First-principles data

Calculations on LiFe3O5 (P2_1, monoclinic) with DFT-PBE yield a ρ of 3.56 g/cm3, an energy above the convex hull of competing phases of 18 meV per atom and an E_coh of 4.99 eV/atom. Calculations on Y2AlGe2 (P4/mbm, tetragonal) with DFT-r2SCAN yield a volume of 21.1 Å³/atom. Calculations on Sc2Mg3Ru (P4/mmm, tetragonal) with DFT-r2SCAN yield an enthalpy of formation of -0.29 eV/atom. Calculations on Cs2KBiBr6 (I4/m, tetragonal) with r2SCAN with spin-orbit coupling yield an electronic band gap Eg at the r²SCAN+SOC level of 2.99 eV.